1. Ca5In6 [Immm]: DFT-r2SCAN Ca-3d N(E_F) per eV per Ca atom 0.31, In-5s N(E_F) per eV per In atom 0.049, In-5p N(E_F) per eV per In atom 0.43
2. Y3NiIr [C2/m]: DFT-r2SCAN Y-4d N(E_F) per eV per Y atom 0.90, Ni-3d N(E_F) per eV per Ni atom 0.38, Ir-5d N(E_F) per eV per Ir atom 0.24
3. LaAlSi [I-4m2]: DFT-r2SCAN La-5d N(E_F) per eV per La atom 0.28, La-4f N(E_F) per eV per La atom 0.040, Al-3p N(E_F) per eV per Al atom 0.083, Si-3p N(E_F) per eV per Si atom 0.079
4. La2Cu4AsP3 [P-4m2]: DFT-r2SCAN La-5d N(E_F) per eV per La atom 0.19, La-4f N(E_F) per eV per La atom 0.10, Cu-3d N(E_F) per eV per Cu atom 0.049, As-4s N(E_F) per eV per As atom 0.027, As-4p N(E_F) per eV per As atom 0.28, P-3p N(E_F) per eV per P atom 0.14
5. CuAuZn4 [C2/m]: DFT-r2SCAN Cu-3d N(E_F) per eV per Cu atom 0.053, Au-5d N(E_F) per eV per Au atom 0.044, Zn-3d N(E_F) per eV per Zn atom 0.005
6. Rh5IrB4 [C2/m]: DFT-r2SCAN Rh-4d N(E_F) per eV per Rh atom 0.72, Ir-5d N(E_F) per eV per Ir atom 0.50, B-2p N(E_F) per eV per B atom 0.082
7. Mg3In3Ga2 [C2/m]: DFT-r2SCAN In-5s N(E_F) per eV per In atom 0.13, In-5p N(E_F) per eV per In atom 0.37, Ga-4s N(E_F) per eV per Ga atom 0.14, Ga-4p N(E_F) per eV per Ga atom 0.34
8. LaRh6P4 [P-6m2]: DFT-r2SCAN La-5d N(E_F) per eV per La atom 0.29, La-4f N(E_F) per eV per La atom 0.044, Rh-4d N(E_F) per eV per Rh atom 0.56, P-3p N(E_F) per eV per P atom 0.24
9. Y2Ni12Si7 [P-6]: DFT-r2SCAN Y-4d N(E_F) per eV per Y atom 0.55, Ni-3d N(E_F) per eV per Ni atom 0.40, Si-3p N(E_F) per eV per Si atom 0.25
10. BaRhGe3 [I4mm]: DFT-r2SCAN Ba-5d N(E_F) per eV per Ba atom 0.25, Rh-4d N(E_F) per eV per Rh atom 0.44, Ge-4s N(E_F) per eV per Ge atom 0.043, Ge-4p N(E_F) per eV per Ge atom 0.28
11. CaLa2PdIn3Ge2 [Amm2]: DFT-r2SCAN Ca-3d N(E_F) per eV per Ca atom 0.22, La-5d N(E_F) per eV per La atom 0.61, La-4f N(E_F) per eV per La atom 0.077, Pd-4d N(E_F) per eV per Pd atom 0.25, In-5s N(E_F) per eV per In atom 0.077, In-5p N(E_F) per eV per In atom 0.25
12. Ni4GeSb [Cmcm]: DFT-r2SCAN Ni-3d N(E_F) per eV per Ni atom 0.66, Ge-4s N(E_F) per eV per Ge atom 0.036, Ge-4p N(E_F) per eV per Ge atom 0.37, Sb-5s N(E_F) per eV per Sb atom 0.052, Sb-5p N(E_F) per eV per Sb atom 0.34
13. Ru2MnSi [P4/mmm]: DFT-r2SCAN Ru-4d N(E_F) per eV per Ru atom 0.37, Mn-3d N(E_F) per eV per Mn atom 0.31, Si-3p N(E_F) per eV per Si atom 0.033
14. La2Zr3Ge4 [P21/c]: DFT-r2SCAN La-5d N(E_F) per eV per La atom 0.71, La-4f N(E_F) per eV per La atom 0.071, Zr-4d N(E_F) per eV per Zr atom 1.04, Ge-4s N(E_F) per eV per Ge atom 0.009, Ge-4p N(E_F) per eV per Ge atom 0.12
15. Ba2Rh3AgSn4 [P-4m2]: DFT-r2SCAN Ba-5d N(E_F) per eV per Ba atom 0.57, Rh-4d N(E_F) per eV per Rh atom 0.73, Ag-4d N(E_F) per eV per Ag atom 0.081, Sn-5s N(E_F) per eV per Sn atom 0.052, Sn-5p N(E_F) per eV per Sn atom 0.58
16. LiV5Cl12 [C2/m]: r²SCAN+U+rVV10 V-3d N(E_F) per eV per V atom 1.12, Cl-3p N(E_F) per eV per Cl atom 0.060
17. W2MoB [Cmcm]: DFT-r2SCAN W-5d N(E_F) per eV per W atom 0.58, Mo-4d N(E_F) per eV per Mo atom 0.69, B-2p N(E_F) per eV per B atom 0.070
18. Ca3Ni6RuB2 [R-3m]: DFT-r2SCAN Ca-3d N(E_F) per eV per Ca atom 0.28, Ni-3d N(E_F) per eV per Ni atom 0.63, Ru-4d N(E_F) per eV per Ru atom 2.20, B-2p N(E_F) per eV per B atom 0.30
19. Ag3InCl7 [Cm]: r²SCAN+rVV10 Ag-4d N(E_F) per eV per Ag atom 0.59, In-5s N(E_F) per eV per In atom 0.005, In-5p N(E_F) per eV per In atom 0.011, Cl-3p N(E_F) per eV per Cl atom 0.33
20. AgZn6Ga2 [Immm]: DFT-r2SCAN Ag-4d N(E_F) per eV per Ag atom 0.037, Zn-3d N(E_F) per eV per Zn atom 0.007, Ga-4s N(E_F) per eV per Ga atom 0.044, Ga-4p N(E_F) per eV per Ga atom 0.40
21. La5YSn3 [P63/mcm]: DFT-r2SCAN La-5d N(E_F) per eV per La atom 0.70, La-4f N(E_F) per eV per La atom 0.088, Y-4d N(E_F) per eV per Y atom 1.14, Sn-5s N(E_F) per eV per Sn atom 0.017, Sn-5p N(E_F) per eV per Sn atom 0.17
22. Mg4PdSn3 [P4/mmm]: DFT-r2SCAN Pd-4d N(E_F) per eV per Pd atom 0.085, Sn-5s N(E_F) per eV per Sn atom 0.078, Sn-5p N(E_F) per eV per Sn atom 0.40
23. Sn3AsTeS [P21/m]: r²SCAN+rVV10 S-3p N(E_F) per eV per S atom 0.071
24. Ga2Al3 [R-3m]: DFT-r2SCAN Ga-4s N(E_F) per eV per Ga atom 0.13, Ga-4p N(E_F) per eV per Ga atom 0.25, Al-3p N(E_F) per eV per Al atom 0.24
25. FePd3 [Imm2]: DFT-r2SCAN Fe-3d N(E_F) per eV per Fe atom 0.61, Pd-4d N(E_F) per eV per Pd atom 0.33
26. Ta5Nb4V [P4/mmm]: DFT-r2SCAN Ta-5d N(E_F) per eV per Ta atom 0.99, Nb-4d N(E_F) per eV per Nb atom 1.11, V-3d N(E_F) per eV per V atom 0.99
27. LaY2PdPt2Sn3 [Amm2]: DFT-r2SCAN Sn-5p N(E_F) per eV per Sn atom 0.20
28. KCeCu2P2 [P-3m1]: DFT-r2SCAN Ce-5d N(E_F) per eV per Ce atom 0.16, Ce-4f N(E_F) per eV per Ce atom 1.39, Cu-3d N(E_F) per eV per Cu atom 0.028, P-3p N(E_F) per eV per P atom 0.047
29. YRhSi [P4/nmm]: DFT-r2SCAN Y-4d N(E_F) per eV per Y atom 0.64, Rh-4d N(E_F) per eV per Rh atom 0.21, Si-3p N(E_F) per eV per Si atom 0.25
30. Ni2InGa [P63/mmc]: DFT-r2SCAN Ni-3d N(E_F) per eV per Ni atom 0.50, In-5s N(E_F) per eV per In atom 0.034, In-5p N(E_F) per eV per In atom 0.26, Ga-4s N(E_F) per eV per Ga atom 0.067, Ga-4p N(E_F) per eV per Ga atom 0.24
31. Ti4AsSe5 [C2/m]: DFT-r2SCAN Ti-3d N(E_F) per eV per Ti atom 1.17, As-4s N(E_F) per eV per As atom 0.005, As-4p N(E_F) per eV per As atom 0.055, Se-4p N(E_F) per eV per Se atom 0.14
32. Sr2Cu16Zn [R3m]: DFT-r2SCAN Sr-4d N(E_F) per eV per Sr atom 0.33, Cu-3d N(E_F) per eV per Cu atom 0.083, Zn-3d N(E_F) per eV per Zn atom 0.006